{"compound": "CmTeI", "space_group": "Pmmn", "method": "r2SCAN+rVV10", "size of the spin moment μ_S per curium atom with spin-orbit interaction included [Bohr magnetons]": 6.66}
{"compound": "Ag2PbCl4", "space_group": "C2/m", "method": "PET-MAD-S 1.6 (machine-learned potential)", "lowest zone-center optical phonon frequency (negative if imaginary) [cm-1]": 25.36}
{"compound": "SnS2", "space_group": "P2_1/c, #14", "method": "r²SCAN", "conduction-band effective mass [mₑ]": 0.34}
{"compound": "Al2SSe2", "space_group": "C2/m, #12", "method": "LDA", "calculated E_gap [eV]": 1.03}
{"compound": "Ti5In", "space_group": "Cmmm, #65", "method": "PBEsol+DMFT", "largest long-lived d-shell local moment in the paramagnetic state [Bohr magnetons]": 0.465, "max. instantaneous d moment [Bohr magnetons]": 1.721, "quasi-particle mass in units of the bare band mass": 1.293}
{"compound": "BiNi2GaO6", "space_group": "R3, #146", "system": "ε_biax = -2.4% in the (11-20) plane", "method": "HSE06", "calculated E_gap [eV]": 1.05}
{"compound": "Lu3Cu3SeS5", "space_group": "P31m, #157", "method": "r²SCAN", "calculated E_gap [eV]": 1.61}
{"compound": "NbW2Cu2Al4", "space_group": "C2/m", "method": "r²SCAN", "ρ [g/cm^3]": 8.796, "⟨d_NN⟩ [Å]": 2.517, "lattice parameter a [Å]": 9.283, "cell length b [Å]": 4.290, "lattice parameter c [Å]": 7.862, "angle β between the conventional lattice vectors a and c [deg]": 123.0}